Simulation summary

Crystal & Space group & System & Method & Remark & Result \\
\hline
BaPd$_{2}$Ga & R$\bar{3}$m & - & SevenNet-0 (machine-learned potential) & - & shear modulus (Hill average) 19.37 GPa; Young's modulus (Hill average) 52.22 GPa; elastic constant C11 95.33 GPa; elastic constant C12 55.03 GPa; elastic constant C13 35.29 GPa; elastic constant C33 80.48 GPa \\
Zn$_{3}$Hg$_{3}$SeTe$_{5}$ & Pmm2 & - & PET-OMat-S+D3(BJ) (machine-learned potential) & - & shear modulus (Hill average) 16.31 GPa; Young's modulus (Hill average) 43.67 GPa; Poisson's ratio (Hill average) 0.338; longitudinal speed of sound in a polycrystal 3.120 km/s; transverse speed of sound in a polycrystal 1.542 km/s; elastic Debye temperature 164.8 K \\
NbPt$_{2}$ & Fd$\bar{3}$m & - & PET-OMat-S (machine-learned potential) & - & shear modulus (Hill average) 102.2 GPa; Young's modulus (Hill average) 267.6 GPa; elastic constant C11 326.2 GPa; elastic constant C12 187.6 GPa; elastic constant C44 132.6 GPa; Poisson's ratio (Hill average) 0.309 \\
Ba$_{3}$S$_{2}$Se & P$\bar{3}$m1 & - & PET-MAD-S 1.6 (machine-learned potential) & - & shear modulus (Hill average) 26.46 GPa; Young's modulus (Hill average) 65.90 GPa; elastic constant C11 76.73 GPa; elastic constant C12 23.23 GPa; elastic constant C13 29.55 GPa; elastic constant C33 69.88 GPa \\
HfZrCuAuSn$_{4}$ & Pmm2 & - & MACE-MPA-0 (machine-learned potential) & - & shear modulus (Hill average) 35.80 GPa; Young's modulus (Hill average) 96.42 GPa; Poisson's ratio (Hill average) 0.347; longitudinal speed of sound in a polycrystal 3.911 km/s; transverse speed of sound in a polycrystal 1.895 km/s; elastic Debye temperature 230.1 K \\
Ni$_{2}$Au$_{2}$Sn$_{3}$ & Amm2 & - & PET-OMat-S (machine-learned potential) & - & shear modulus (Hill average) 18.69 GPa; Young's modulus (Hill average) 52.26 GPa; Poisson's ratio (Hill average) 0.398; longitudinal speed of sound in a polycrystal 3.241 km/s; transverse speed of sound in a polycrystal 1.333 km/s; elastic Debye temperature 166.7 K \\
WSi3C4 & Cm & - & PET-OMAD-S (machine-learned potential) & - & shear modulus (Hill average) 104.8 GPa; Young's modulus (Hill average) 269.9 GPa; Poisson's ratio (Hill average) 0.288; longitudinal speed of sound in a polycrystal 7.686 km/s; transverse speed of sound in a polycrystal 4.193 km/s; elastic Debye temperature 625.8 K \\
Al$_{4}$GaNAs$_{4}$ & I$\bar{4}$ & - & PET-OMAD-S (machine-learned potential) & - & shear modulus (Hill average) 45.75 GPa; Young's modulus (Hill average) 116.1 GPa; elastic constant C11 133.9 GPa; elastic constant C12 52.37 GPa; elastic constant C13 64.33 GPa; elastic constant C33 123.8 GPa \\
InGa$_{2}$B$_{2}$P$_{5}$ & R3m & - & PET-OMAD-S (machine-learned potential) & - & shear modulus (Hill average) 52.00 GPa; Young's modulus (Hill average) 131.7 GPa; elastic constant C11 151.7 GPa; elastic constant C12 55.10 GPa; elastic constant C13 54.85 GPa; elastic constant C33 225.8 GPa \\
Mg$_{3}$Pb$_{4}$S$_{7}$ & R$\bar{3}$m & - & PET-MAD-S 1.6 (machine-learned potential) & - & shear modulus (Hill average) 35.33 GPa; Young's modulus (Hill average) 89.48 GPa; elastic constant C11 98.44 GPa; elastic constant C12 39.74 GPa; elastic constant C13 45.65 GPa; elastic constant C33 118.5 GPa \\
CsRbMg2SbP & P-3m1 & - & PET-OMat-S (machine-learned potential) & - & shear modulus (Hill average) 14.18 GPa; Young's modulus (Hill average) 35.01 GPa; elastic constant C11 60.47 GPa; elastic constant C12 23.86 GPa; elastic constant C13 6.01 GPa; elastic constant C33 27.53 GPa \\
NbNi$_{4}$ & R$\bar{3}$m & - & PET-OMat-S (machine-learned potential) & - & shear modulus (Hill average) 51.69 GPa; Young's modulus (Hill average) 141.3 GPa; elastic constant C11 244.4 GPa; elastic constant C12 155.7 GPa; elastic constant C13 113.8 GPa; elastic constant C33 335.1 GPa \\
Sr$_{6}$Sb$_{3}$O$_{2}$ & I4/mmm & - & MACE-MPA-0 (machine-learned potential) & - & shear modulus (Hill average) 24.41 GPa; Young's modulus (Hill average) 59.61 GPa; elastic constant C11 61.60 GPa; elastic constant C12 23.97 GPa; elastic constant C13 18.24 GPa; elastic constant C33 76.96 GPa \\
Hf$_{4}$CuZn & P4/mmm & - & MACE-MPA-0 (machine-learned potential) & - & shear modulus (Hill average) 55.23 GPa; Young's modulus (Hill average) 143.2 GPa; elastic constant C11 187.6 GPa; elastic constant C12 60.68 GPa; elastic constant C13 101.9 GPa; elastic constant C33 147.5 GPa \\
Co2Pt2Cu & Imm2 & - & EAM (force field) & - & shear modulus (Hill average) 53.99 GPa; Young's modulus (Hill average) 148.2 GPa; Poisson's ratio (Hill average) 0.373; longitudinal speed of sound in a polycrystal 4.203 km/s; transverse speed of sound in a polycrystal 1.893 km/s; elastic Debye temperature 273.2 K \\
Cr3Zn & Cmmm & - & SevenNet-0 (machine-learned potential) & - & shear modulus (Hill average) 37.46 GPa; Young's modulus (Hill average) 105.5 GPa; Poisson's ratio (Hill average) 0.408; longitudinal speed of sound in a polycrystal 5.657 km/s; transverse speed of sound in a polycrystal 2.225 km/s; elastic Debye temperature 326.6 K \\
Sc$_{2}$MnRu$_{2}$Sn & P$\bar{3}$m1 & - & MACE-MPA-0 (machine-learned potential) & - & shear modulus (Hill average) 74.34 GPa; Young's modulus (Hill average) 186.8 GPa; elastic constant C11 218.7 GPa; elastic constant C12 63.13 GPa; elastic constant C13 78.94 GPa; elastic constant C33 281.1 GPa \\
Fe$_{7}$Mn$_{3}$PdNi$_{3}$ & P4mm & - & r2SCAN & doubtful & shear modulus (Hill average) 74.38 GPa; Young's modulus (Hill average) 191.7 GPa; elastic constant C11 286.8 GPa; elastic constant C12 45.52 GPa; elastic constant C13 124.5 GPa; elastic constant C33 199.0 GPa \\
CdGa$_{2}$GeAs$_{4}$ & I$\bar{4}$2m & - & MACE-MPA-0 (machine-learned potential) & - & shear modulus (Hill average) 22.22 GPa; Young's modulus (Hill average) 58.74 GPa; elastic constant C11 73.28 GPa; elastic constant C12 48.31 GPa; elastic constant C13 45.62 GPa; elastic constant C33 68.67 GPa \\
BAl$_{3}$Sb$_{2}$As$_{2}$ & Cmm2 & - & PET-OMat-S (machine-learned potential) & - & shear modulus (Hill average) 37.11 GPa; Young's modulus (Hill average) 93.66 GPa; Poisson's ratio (Hill average) 0.262; Vickers hardness (empirical estimate) 5.603 GPa; longitudinal speed of sound in a polycrystal 5.231 km/s; transverse speed of sound in a polycrystal 2.970 km/s \\
Pb$_{3}$SSe$_{2}$ & C2/m & C2/m-ordered & PET-OMAD-S (machine-learned potential) & - & shear modulus (Hill average) 23.24 GPa; Young's modulus (Hill average) 60.19 GPa; highest zone-centre vibration of the computed cell 170.2 cm⁻¹; energy relative to the C2/c order -1.055 meV/atom; Poisson's ratio (Hill average) 0.295; longitudinal speed of sound in a polycrystal 3.129 km/s \\
ordered Al$_{0.5}$In$_{0.5}$Se & R3m & - & PET-OMAD-S (machine-learned potential) & - & shear modulus (Hill average) 25.12 GPa; Young's modulus (Hill average) 64.45 GPa; elastic constant C11 85.45 GPa; elastic constant C12 34.42 GPa; elastic constant C13 28.38 GPa; elastic constant C33 91.74 GPa \\
Au$_{4}$LaMgZn$_{2}$ & R$\bar{3}$m & - & PET-MAD-S 1.6 (machine-learned potential) & - & shear modulus (Hill average) 23.07 GPa; Young's modulus (Hill average) 63.32 GPa; elastic constant C11 136.9 GPa; elastic constant C12 70.54 GPa; elastic constant C13 60.88 GPa; elastic constant C33 100.2 GPa \\
CoPt6Pd5 & Cmmm & - & EAM (force field) & - & shear modulus (Hill average) 67.46 GPa; Young's modulus (Hill average) 186.8 GPa; Poisson's ratio (Hill average) 0.385; longitudinal speed of sound in a polycrystal 4.624 km/s; transverse speed of sound in a polycrystal 2.001 km/s; elastic Debye temperature 276.2 K \\
ordered Rb$_{0.5}$Li$_{0.5}$I & Cmcm & - & PBEsol & - & shear modulus (Hill average) 3.51 GPa; Young's modulus (Hill average) 9.64 GPa; Poisson's ratio (Hill average) 0.374; longitudinal speed of sound in a polycrystal 2.159 km/s; transverse speed of sound in a polycrystal 0.969 km/s \\
He & P63/mmc & at 1.5 GPa & BEEF-vdW & doubtful: the result may have an error that comes from the set-up or the analysis & shear modulus (Hill average) 3.39 GPa; Young's modulus (Hill average) 9.40 GPa; elastic constant C11 18.29 GPa; elastic constant C12 14.13 GPa \\
Cu2CdGeS2Te2 & Fmm2 & - & PBEsol & - & shear modulus (Hill average) 23.13 GPa; Young's modulus (Hill average) 61.84 GPa; Poisson's ratio (Hill average) 0.337; longitudinal speed of sound in a polycrystal 4.094 km/s; transverse speed of sound in a polycrystal 2.030 km/s; elastic Debye temperature 237.3 K \\
YScCSe & P6$_{3}$mc & - & r2SCAN & - & shear modulus (Hill average) 75.55 GPa; Young's modulus (Hill average) 185.1 GPa; elastic constant C11 205.2 GPa; elastic constant C12 70.26 GPa; elastic constant C13 55.68 GPa; elastic constant C33 234.9 GPa \\
BeCdPo$_{2}$ & Pmn2$_{1}$ & - & PET-MAD-S 1.6 (machine-learned potential) & - & shear modulus (Hill average) 17.50 GPa; Young's modulus (Hill average) 45.74 GPa; Poisson's ratio (Hill average) 0.307; longitudinal speed of sound in a polycrystal 2.945 km/s; transverse speed of sound in a polycrystal 1.555 km/s; elastic Debye temperature 164.9 K \\
copper(I) nitrate (CuNO$_{3}$) & R$\bar{3}$c & - & PBEsol+U & - & shear modulus (Hill average) 17.57 GPa; Young's modulus (Hill average) 48.20 GPa; elastic constant C11 106.9 GPa; elastic constant C12 64.38 GPa; elastic constant C13 43.44 GPa \\
TaIr$_{2}$RuSi$_{2}$ & I4mm & - & r2SCAN & - & shear modulus (Hill average) 134.5 GPa; Young's modulus (Hill average) 349.3 GPa; energy of mixing from TaRu3Si2 and TaIr3Si2 in the P4/mmm structure -98.68 meV/atom; Poisson's ratio (Hill average) 0.299; longitudinal speed of sound in a polycrystal 5.661 km/s; transverse speed of sound in a polycrystal 3.032 km/s \\
FeMgIn$_{3}$ & Pm$\bar{3}$m & - & PET-OMat-S (machine-learned potential) & not the ground state & shear modulus (Hill average) 12.96 GPa; Young's modulus (Hill average) 35.41 GPa; elastic constant C11 127.3 GPa; elastic constant C12 2.60 GPa; elastic constant C44 0.43 GPa; Poisson's ratio (Hill average) 0.366 \\